Compound; Symmetry; System; Theory; CBM effective mass [mₑ]
MgCo₄O₈; C2/m, #12; -; r2SCAN+U; 6.20
CuZn3InS5; P1; -; r²SCAN; 0.20
Rb₃PbIn₃O₈; R-3m, #166; -; r²SCAN; 0.39
zirconium germanate; Cmmm, #65; -; TASK; 0.44
HgCdTe₂; Cm, #8; -; r2SCAN+rVV10; 0.04
RaRu2O6; P-31m; -; r²SCAN; 8.20
lithium trisilicate; Pbcm, #57; -; r²SCAN; 0.56
Ba₂MnS₃; Cmcm, #63; -; r2SCAN+rVV10; 0.61
NaIF₄; I4/mcm, #140; -; r²SCAN; 1.30
CsLiTeBr4Cl2; C2; at 4 GPa; optB88-vdW; 0.88
Ba₂SrZr₂TiO₉; P-3m1, #164; fixed Ba₂SrZr₂PbO₉ cell; HSE06; 0.67
K₃ScBr₆; P2₁/c, #14; -; r2SCAN+rVV10; 12.00
LaGaSe₃; C2/m, #12; -; r2SCAN+rVV10; 0.65
InGa₄P₂As₃; R3m, #160; -; HLE17; 0.05
elpasolite Cs2KScCl6; Fm-3m; -; r2SCAN+rVV10; 3.40
chalcopyrite copper aluminum diselenide; -; +3% biaxial strain parallel to (100); r²SCAN; 0.15